Simulation summary

1. AgIn2Te4 [I-4]: r2SCAN+rVV10 ε$_{2}$^inter(3 eV) 7.1, ε$_{2}$^inter(5 eV) 9.8
2. ordered Hf$_{0.75}$Zr$_{0.25}$O$_{2}$ [P2]: crystal optics for second-harmonic generation (r2SCAN's bands, shifted to HSE06's gap) short-wavelength phase-matching limit of the SHG output 360 nm, Δn(1064 nm) 0.070, walk-off angle along the optimal phase-matching direction at 1064 nm 1.6 °
3. ZnInAsS [R3m]: r2SCAN meta-GGA compression modulus 62 GPa
4. LaRhSn$_{2}$ [R$\bar{3}$m], Co substituting for Rh, on 1 of 8 sublattice sites: r2SCAN+rVV10 DOS near E$_{F}$ (about ±0.4 eV) 0.531 states/eV per atom